DFT results

Task: estimate the optPBE-vdW result for V_Ru^{0} (site 4 of 4) in Al5Ru8Ti3 (I4mm, no. 107) (32-atom cell, from the pure elements) (remark: doubtful: it includes the strain energy of another functional's geometry).
Answer: ΔE_f 1.74 eV

Task: estimate the DFT-PBEsol result for O_i^{0} in Hf2Pt9Sc (P4/mmm, no. 123) (24-atom cell, from the pure elements).
Answer: ΔE_f 1.25 eV

Q: What does DFT-r2SCAN give for V_O^{0} in inverse spinel Mg2O4Sn (Imma, no. 74) (site 8h at 0 0.02 0.24, O-rich)?
A: The ΔE_f is 5.08 eV.

Task: estimate the rev-vdW-DF2 result for V_Pt^{0} (next to 4 Al, 4 Mn and 4 Ti) in Al2MnPdPt2Ti2 (P-4m2, no. 115) (32-atom cell, from the pure elements) (remark: doubtful: it includes the strain energy of another functional's geometry).
Answer: ΔE_f 2.72 eV

Q: What does DFT-r2SCAN give for V_N^{0} in Gd3InN (Pm-3m, no. 221) (N-rich)?
A: The ΔE_f is 4.16 eV.

Task: estimate the DFT-r2SCAN result for V_O^{0} in FeIrO6Sr (P312, no. 149) (O-rich).
Answer: ΔE_f 2.32 eV

Q: What does vdW-DF-C09 give for V_S^{0} (site 1 of 4) in kingstonite (Rh3S4) (C2/m, no. 12) (42-atom cell, S-rich) (remark: doubtful: it includes the strain energy of another functional's geometry)?
A: The ΔE_f is 3.32 eV.

Task: estimate the DFT-r2SCAN result for Al_Y^{0} in AlLaYZn (F-43m, no. 216) (32-atom cell, from the pure elements).
Answer: ΔE_f 0.94 eV

Task: estimate the DFT-r2SCAN result for Vac_V^{0} in Nb6PtV (I4/mmm, no. 139) (32-atom cell, from the pure elements).
Answer: ΔE_f 1.80 eV

Task: estimate the PET-OMat-S (machine-learned potential) result for a neutral Si vacancy (site 2 of 2) in SrLaRu2Si2 (P4mm) (24-atom cell, from the pure elements).
Answer: ΔE_f 3.61 eV

Task: estimate the DFT-r2SCAN result for Zn_Pd^{0} (next to 8 Pd and 4 Zn) in AsPd8Zn2 (Immm, no. 71) (33-atom cell, from the pure elements).
Answer: ΔE_f -0.74 eV

Q: What does r²SCAN+rVV10 give for a neutral Te vacancy in Zn2TeSe (Cm) (site 2a at 0.68 0 0.54, Te-rich)?
A: The ΔE_f is 3.27 eV.

Q: What does DFT (LDA) give for Se_Ag^{0} in Ag2CoSe8Sn3 (R-3m, no. 166) (28-atom cell, from the pure elements) (remark: doubtful: it includes the strain energy of another functional's geometry)?
A: The ΔE_f is 0.40 eV.

Q: What does vdW-DF2 give for Te_i^{0} in Ag3Te (C2/m, no. 12) (32-atom cell, Te-rich) (remark: doubtful: it includes the strain energy of another functional's geometry)?
A: The ΔE_f is 5.51 eV.

Task: estimate the DFT (LDA) result for C_i^{0} in Bi3Mg4 (I-43d, no. 220) (28-atom cell, Bi-rich) (remark: doubtful: it includes the strain energy of another functional's geometry).
Answer: ΔE_f 2.39 eV

Q: What does SOGGA give for V_S^{0} (site 1 of 2) in S2SeTe2Zn5 (Cm, no. 8) (30-atom cell, from the pure elements) (remark: doubtful: it includes the strain energy of another functional's geometry)?
A: The ΔE_f is 3.65 eV.

Task: estimate the DFT-r2SCAN result for a neutral Si vacancy in FeB-type HfSi (Pnma) (Si-rich).
Answer: ΔE_f 2.67 eV

Q: What does DFT-PBEsol give for V_Sn^{0} (13-fold site) in Nb2Ru3Sn2 (R3m, no. 160) (28-atom cell, from the pure elements)?
A: The ΔE_f is 4.43 eV.

Task: estimate the DFT (LDA) result for Ag_i^{0} in AgCa4Mg (P4/mmm, no. 123) (24-atom cell, from the pure elements) (remark: doubtful: it includes the strain energy of another functional's geometry).
Answer: ΔE_f -0.16 eV

Task: estimate the DFT-PBEsol result for a neutral F vacancy in SrSnF6 (P312) (24-atom cell, from the pure elements).
Answer: ΔE_f 4.75 eV

Q: What does DFT-HSE06 give for a neutral O vacancy in Li4TaNb3O12 (R3) (O-rich)?
A: The ΔE_f is 6.14 eV.

Q: What does DFT-r2SCAN give for V_K^{0} (next to 4 Bi, 1 K, 3 Na and 3 Rb) in Bi2K3Na2Rb (P3m1, no. 156) (32-atom cell, from the pure elements)?
A: The ΔE_f is 1.23 eV.

Q: What does r²SCAN+rVV10 give for V_Ba^{0} in Ba2BiFeSe5 (Pnma, no. 62) (Ba-rich)?
A: The ΔE_f is 7.22 eV.

Q: What does DFT-r2SCAN give for V_Na^{0} (site 1 of 2) in F6GaNa3 (R-3, no. 148) (30-atom cell, from the pure elements)?
A: The ΔE_f is 7.08 eV.